tetragonal TaVSi2As2 (P4mm) by HSE06 -> unit-cell volume 89.76 Å³, number of atoms in the cell 6
rhombohedral silver bismuth diselenide by vdW-DF-cx -> unit-cell volume (hexagonal axes, Z = 3) 295.3 Å³
orthorhombic Pb4SSe2Te (Pmm2) by PBEsol -> cell volume V 232.9 Å³, number of formula units Z 1
cubic lead aluminum tantalum oxide Pb2AlTaO6 (Fm-3m) by SevenNet-0+D3(BJ) (machine-learned potential) -> unit cell volume 487.4 Å³, number of formula units Z 4
Ti17O24N6 (C2) by r2SCAN+U -> conventional cell volume 1093 Å³, number of formula units Z 2
chalcopyrite CdGeAs2 (I-42d) by SCAN -> unit cell volume 402.9 Å³, number of atoms in the cell 16
Ti8Pt (I4/mmm) by PBEsol -> unit cell volume (Z = 2) 289.1 Å³, volume per atom 16.06 Å³
hexagonal MoAl5 intermetallic (P6322) by r2SCAN+rVV10 -> unit cell volume (12 atoms) 180.8 Å³
Zr3Pd2Pt2As4 (Fmm2) by r2SCAN -> volume of the unit cell (Z = 4) 904.5 Å³, volume per atom 20.56 Å³
WN2 (P63/mmc) by AM05 -> cell volume V 56.69 Å³, number of atoms in the cell 6, volume per atom 9.448 Å³
orthorhombic cesium sodium scandium telluride Cs2Na3ScTe4 (C222) by r2SCAN+rVV10 -> unit-cell volume 764.4 Å³, number of atoms in the cell 20, volume per atom 38.22 Å³
Pb3MgNb2O9 (P-3m1) by r2SCAN -> unit cell volume (15 atoms) 196.6 Å³, volume per atom 13.10 Å³
monoclinic silver iridium tungsten oxide Ag2IrWO6 (C2) by r2SCAN -> cell volume V (Z = 2) 272.8 Å³
zinc-blende GaP (F-43m) by PBE -> cell volume V 167.3 Å³, number of formula units Z 4, volume per atom 20.92 Å³
Zr2PCl2 (R-3m) by optB86b-vdW -> volume of the unit cell (hexagonal axes) 309.3 Å³, number of atoms in the cell 15
tetragonal gold silicide Au4Si (I-42m) by r2SCAN -> volume of the conventional unit cell 180.3 Å³, number of atoms in the cell 10